At the r2SCAN+rVV10 level, Ba2NiPt (R3m) shows a field gradient Vzz (Ni) of -1.06 ×10²¹ V/m², a field gradient's asymmetry (Ni) of 0.00, a quadrupole coupling size (Ni) of 4.13 MHz and a highest NQR line (Ni) of 2.07 MHz. At the r2SCAN level, Au4GaSnSb2 (I4/mmm) shows a field gradient Vzz (Ga) of -1.70 ×10²¹ V/m², a field gradient's asymmetry (Ga) of 0.00, a quadrupole coupling size (Ga) of 7.03 MHz, a highest NQR line (Ga) of 3.52 MHz, a field gradient Vzz (Sn) of 17.2 ×10²¹ V/m² and a field gradient's asymmetry (Sn) of 0.00. According to r2SCAN, ScZr2Zn (Cm) has a field gradient Vzz (Sc) of -0.75 ×10²¹ V/m², a field gradient's asymmetry (Sc) of 0.27, a quadrupole coupling size (Sc) of 4.01 MHz, a highest NQR line (Sc) of 0.853 MHz, a field gradient Vzz (Zn) of -2.52 ×10²¹ V/m² and a field gradient's asymmetry (Zn) of 0.46. At the r2SCAN+rVV10 level, monoclinic Br2Cl3Cs5 (C2/m) shows a field gradient Vzz (Br) of 0.96 ×10²¹ V/m², a field gradient's asymmetry (Br) of 0.25, a quadrupole coupling size (Br) of 7.20 MHz and a highest NQR line (Br) of 3.64 MHz.